crystal, symmetry, method, result
Zr2Se2S, Immm, r²SCAN, energy above hull 41 meV/atom; cohesive energy 5.53 eV/atom; states at Fermi level 0.43 per eV per atom; unenhanced Sommerfeld coefficient 5.00 mJ/(mol K²); density 5.58 g/cm³
Li4Th3Si4, Immm, r²SCAN, energy above hull 0.0 meV/atom; cohesive energy 4.44 eV/atom; states at Fermi level 0.36 per eV per atom; unenhanced Sommerfeld coefficient 9.5 mJ/(mol K²); density 6.43 g/cm³; formation energy with spin-orbit coupling -0.555 eV/atom
triclinic Ni₂RuSe₄, "P1̄, no. 2", r²SCAN, energy above hull 74 meV/atom; cohesive energy 4.02 eV/atom; states at Fermi level 0.54 per eV per atom; unenhanced Sommerfeld coefficient 8.96 mJ/(mol K²); density 7.34 g/cm³
orthorhombic Ba₂Pd₅In₃, "Ibam, no. 72", r²SCAN, energy above hull 75 meV/atom; cohesive energy 3.81 eV/atom; states at Fermi level 0.44 per eV per atom; unenhanced Sommerfeld coefficient 10.3 mJ/(mol K²); density 8.10 g/cm³
rhombohedral Hf₃Zr₃TiN₈, "R3̄m, no. 166", r²SCAN, energy above hull 15 meV/atom; cohesive energy 7.18 eV/atom; states at Fermi level 0.25 per eV per atom; unenhanced Sommerfeld coefficient 9.0 mJ/(mol K²); density 8.88 g/cm³; formation energy with spin-orbit coupling -1.898 eV/atom
Ti2Se3, R-3, r²SCAN, energy above hull 3 meV/atom; cohesive energy 4.75 eV/atom; states at Fermi level 0.51 per eV per atom; unenhanced Sommerfeld coefficient 6.05 mJ/(mol K²); density 5.38 g/cm³
Mg5Pd2, Ibam, r²SCAN, energy above hull 30 meV/atom; cohesive energy 2.83 eV/atom; states at Fermi level 0.34 per eV per atom; unenhanced Sommerfeld coefficient 5.53 mJ/(mol K²); density 4.27 g/cm³
orthorhombic Au₃Al, "Pmmn, no. 59", r²SCAN, energy above hull 42 meV/atom; cohesive energy 3.68 eV/atom; states at Fermi level 0.28 per eV per atom; unenhanced Sommerfeld coefficient 2.64 mJ/(mol K²); density 15.29 g/cm³; formation energy with spin-orbit coupling -0.228 eV/atom
orthorhombic TiTa₂Sb, "Ama2, no. 40", r²SCAN, energy above hull 77 meV/atom; cohesive energy 6.02 eV/atom; states at Fermi level 1.06 per eV per atom; unenhanced Sommerfeld coefficient 10.00 mJ/(mol K²); density 12.22 g/cm³; formation energy with spin-orbit coupling -0.238 eV/atom
orthorhombic YCr₃Fe₉, "Imm2, no. 44", r²SCAN, energy above hull 96 meV/atom; cohesive energy 4.26 eV/atom; states at Fermi level 0.43 per eV per atom; unenhanced Sommerfeld coefficient 13.3 mJ/(mol K²); density 7.02 g/cm³
tetragonal RuZn₃, "I4/mmm, no. 139", r²SCAN, energy above hull 61 meV/atom; cohesive energy 2.79 eV/atom; states at Fermi level 0.39 per eV per atom; unenhanced Sommerfeld coefficient 3.72 mJ/(mol K²); density 9.11 g/cm³
trigonal HgGaBr, "P3m1, no. 156", r²SCAN+rVV10, energy above hull 139 meV/atom; cohesive energy 2.03 eV/atom; states at Fermi level 0.011 per eV per atom; unenhanced Sommerfeld coefficient 0.09 mJ/(mol K²); density 6.85 g/cm³; formation energy with spin-orbit coupling -0.264 eV/atom
monoclinic AgSnGe₂Te₄, "P2/m, no. 10", r²SCAN+rVV10, energy above hull 48 meV/atom; cohesive energy 3.19 eV/atom; states at Fermi level 0.43 per eV per atom; unenhanced Sommerfeld coefficient 8.00 mJ/(mol K²); density 6.85 g/cm³; formation energy with spin-orbit coupling -0.084 eV/atom
La4AuGe3, Pmm2, r²SCAN, energy above hull 66 meV/atom; cohesive energy 4.75 eV/atom; states at Fermi level 0.51 per eV per atom; unenhanced Sommerfeld coefficient 9.68 mJ/(mol K²); density 7.32 g/cm³; formation energy with spin-orbit coupling -0.914 eV/atom
Mg2Al5, C2/c, r²SCAN, energy above hull 59 meV/atom; cohesive energy 3.01 eV/atom; states at Fermi level 0.36 per eV per atom; unenhanced Sommerfeld coefficient 5.95 mJ/(mol K²); density 2.48 g/cm³
monoclinic BiSn₄Se₇, "Cm, no. 8", r²SCAN+rVV10, energy above hull 44 meV/atom; cohesive energy 3.36 eV/atom; states at Fermi level 0.38 per eV per atom; unenhanced Sommerfeld coefficient 10.7 mJ/(mol K²); density 6.23 g/cm³; formation energy with spin-orbit coupling -0.388 eV/atom
cubic Ra₂ScCmO₆, "Fm3̄m, no. 225", r²SCAN, energy above hull 9 meV/atom; cohesive energy 5.81 eV/atom; states at Fermi level 0.26 per eV per atom; unenhanced Sommerfeld coefficient 0.73 ×10⁻⁴ k_B/K per atom; density 8.86 g/cm³; net moment 5 μB per formula unit
tetragonal FePd₄Cu₄, "I4/mmm, no. 139", r²SCAN, energy above hull 41 meV/atom; cohesive energy 4.18 eV/atom; states at Fermi level 0.36 per eV per atom; unenhanced Sommerfeld coefficient 7.65 mJ/(mol K²); density 10.29 g/cm³
Au7InAl2, I4/mmm, r²SCAN, energy above hull 11 meV/atom; cohesive energy 3.60 eV/atom; states at Fermi level 0.25 per eV per atom; unenhanced Sommerfeld coefficient 5.8 mJ/(mol K²); density 13.98 g/cm³; formation energy with spin-orbit coupling -0.256 eV/atom
tetragonal Nb₁₄MoPt, "P4/mmm, no. 123", r²SCAN, energy above hull 0.0 meV/atom; cohesive energy 6.48 eV/atom; states at Fermi level 0.87 per eV per atom; unenhanced Sommerfeld coefficient 32.8 mJ/(mol K²); density 9.41 g/cm³; formation energy with spin-orbit coupling -0.146 eV/atom
tetragonal ZrNiAl₅, "P4/mmm, no. 123", r²SCAN, energy above hull 21 meV/atom; cohesive energy 4.55 eV/atom; states at Fermi level 0.31 per eV per atom; unenhanced Sommerfeld coefficient 5.18 mJ/(mol K²); density 4.20 g/cm³
monoclinic Cs₃PaPu₂Te₆, "C2/m, no. 12", r²SCAN+rVV10, energy above hull 0.0 meV/atom; cohesive energy 4.03 eV/atom; states at Fermi level 0.89 per eV per atom; unenhanced Sommerfeld coefficient 25.1 mJ/(mol K²); density 6.37 g/cm³; formation energy with spin-orbit coupling -1.359 eV/atom
Na2PtPaO6, R-3, r²SCAN, energy above hull 87 meV/atom; cohesive energy 5.22 eV/atom; states at Fermi level 0.51 per eV per atom; unenhanced Sommerfeld coefficient 12.1 mJ/(mol K²); density 7.26 g/cm³; formation energy with spin-orbit coupling -2.133 eV/atom
orthorhombic ZrVB₃, "Cmcm, no. 63", r²SCAN, energy above hull 119 meV/atom; cohesive energy 6.67 eV/atom; states at Fermi level 0.20 per eV per atom; unenhanced Sommerfeld coefficient 2.35 mJ/(mol K²); density 5.89 g/cm³
Sr2AuGa3, P-6m2, r²SCAN, energy above hull 31 meV/atom; cohesive energy 3.22 eV/atom; states at Fermi level 0.63 per eV per atom; unenhanced Sommerfeld coefficient 8.94 mJ/(mol K²); density 6.24 g/cm³; formation energy with spin-orbit coupling -0.642 eV/atom
orthorhombic Sr₂ZnSi₃, "Fmmm, no. 69", r²SCAN, energy above hull 0.0 meV/atom; cohesive energy 3.68 eV/atom; states at Fermi level 0.39 per eV per atom; unenhanced Sommerfeld coefficient 5.58 mJ/(mol K²); density 3.89 g/cm³
MgMoNi6, P4/mmm, r²SCAN, energy above hull 16 meV/atom; cohesive energy 4.48 eV/atom; states at Fermi level 0.24 per eV per atom; unenhanced Sommerfeld coefficient 4.48 mJ/(mol K²); density 8.46 g/cm³
tetragonal RbCdInBi₂, "I4̄m2, no. 119", r²SCAN+rVV10, energy above hull 0.0 meV/atom; cohesive energy 2.27 eV/atom; states at Fermi level 0.21 per eV per atom; unenhanced Sommerfeld coefficient 2.50 mJ/(mol K²); density 7.08 g/cm³; formation energy with spin-orbit coupling -0.291 eV/atom
orthorhombic CaZn₅, "Pnma, no. 62", r²SCAN, energy above hull 16 meV/atom; cohesive energy 1.82 eV/atom; states at Fermi level 0.36 per eV per atom; unenhanced Sommerfeld coefficient 5.16 mJ/(mol K²); density 5.72 g/cm³
CaPd3In2, P63/mmc, r²SCAN, energy above hull 0.0 meV/atom; cohesive energy 3.90 eV/atom; states at Fermi level 0.39 per eV per atom; unenhanced Sommerfeld coefficient 5.52 mJ/(mol K²); density 8.41 g/cm³
Sr8Zn2In, C2/m, r²SCAN, energy above hull 77 meV/atom; cohesive energy 1.91 eV/atom; states at Fermi level 0.54 per eV per atom; unenhanced Sommerfeld coefficient 14.0 mJ/(mol K²); density 3.46 g/cm³
orthorhombic Y₄Se₃S, "Cmmm, no. 65", r²SCAN, energy above hull 5 meV/atom; cohesive energy 5.46 eV/atom; states at Fermi level 0.37 per eV per atom; unenhanced Sommerfeld coefficient 7.04 mJ/(mol K²); density 5.57 g/cm³